Computed values

Zn2Mo3O8 (P6_3mc), negative charge carriers (e⁻) by HSE06+SOC (remark: The electrons are so heavy that they may hop rather than move in bands, which the calculation assumes) => Seebeck coefficient at 900 K (doping 1e+18 per cm³) -849 μV/K, Seebeck coefficient at 900 K (doping 1e+19 per cm³) -650 μV/K, Seebeck coefficient at 900 K (doping 1e+20 per cm³) -452 μV/K, Seebeck coefficient at 900 K (doping 1e+21 per cm³) -252 μV/K
C10H16ClNO (P2_1) by r2SCAN+rVV10 => electron effective mass 2.40 m_e